Q: What does GGA-PBEsol give for orthorhombic CrFe2Rh3 (Cmmm) (remark: doubtful)?
A: The net magnetic moment per formula unit is 4.12 μB.

Task: estimate the GGA-PBE result for trigonal CdMnTe2 (P3m1) (remark: not the ground state).
Answer: net moment per formula unit 5.0 μB

Task: estimate the r2SCAN+U+rVV10 result for cubic Cs2RbVBr6 (Fm-3m).
Answer: total magnetic moment 2.0 μB per formula unit

Task: estimate the r²SCAN result for tetragonal Ba2ZrMnO6 (P4/mmm) (remark: not the ground state).
Answer: total magnetic moment 3.01 μB per formula unit

Task: estimate the GGA-PBEsol result for Sm3CSb (Pm-3m) (remark: 4f moments left out).
Answer: net magnetic moment 0.00 μB/formula unit

Task: estimate the WC result for tetragonal TbTe2 (P4/nmm) (remark: another spin order may be lower).
Answer: total spin moment 5.79 μB/formula unit

Q: What does r2SCAN+rVV10 give for monoclinic Li5PO (C2/m)?
A: The magnetic moment per formula unit is 0.00 μB.

Q: What does r²SCAN give for tetragonal NbFeNi14 (P4/mmm)?
A: The magnetic moment per formula unit is 10.74 μB.

Q: What does r²SCAN give for rhombohedral Li5Ga2 (R-3m)?
A: The total spin moment is 0.00 μB per formula unit.

Q: What does r²SCAN give for rhombohedral PbSnTe2 (R-3m)?
A: The magnetic moment is 0.00 μB/formula unit.

Task: estimate the r2SCAN+rVV10 result for BiTiRuO6 (P312).
Answer: magnetic moment 0.00 μB per formula unit

Q: What does PBE+U give for orthorhombic CaFeAlO4 (Ccc2)?
A: The net moment is 0.00 μB/formula unit.